First-principles data

r2SCAN+rVV10 run on Cs1 Mn1 Pa1 Se3 (space group Cmcm) finished: volume of the unit cell = 722.2 Å³, number of formula units Z = 4
optB86b-vdW run on Ag1 Pa2 (space group R-3m) finished: unit cell volume (hexagonal axes, 9 atoms) = 207.2 Å³, volume per atom = 23.02 Å³
DFT (r2SCAN) run on Cr5 V4 W1 (space group P4/mmm) finished: unit cell volume = 128.7 Å³, number of atoms in the cell = 10
DFT (r2SCAN) run on Ba1 P1 (space group P-6m2) finished: unit-cell volume = 135.3 Å³, number of atoms in the cell = 4, volume per atom = 33.82 Å³
rVV10 run on C4H10Te (space group P1) finished: cell volume (30 atoms) = 292.7 Å³
DFT-PBEsol run on La3 Lu1 Ni4 Sn2 (space group Amm2) finished: cell volume (20 atoms) = 413.4 Å³
PBE+D3(BJ) run on Hg2PBr (space group R3m) finished: cell volume V (hexagonal axes) = 357.0 Å³, number of formula units Z = 3
r2SCAN+rVV10 run on Li2 Se9 Sn7 Tl2 (space group Imm2) finished: unit cell volume = 1053 Å³, number of formula units Z = 2